First-principles data

Compound & Space group & Theory & Result \\
\hline
Ba2PdO3 & Immm & r2SCAN meta-GGA & net moment per formula unit 0.00 μB \\
βII-lithium iron silicate & - & r²SCAN+U & total magnetic moment 0.00 μB/formula unit \\